Calculated properties

Within PBEsol+DMFT, HfZrTi2Mn2Ru2 (space group P-4m2) is found to have a largest long-lived d-shell local moment in the paramagnetic state of 0.527 μB, a highest instantaneous on-site magnetic moment of the d electrons of 1.960 μB and an effective mass enhancement of 1.406.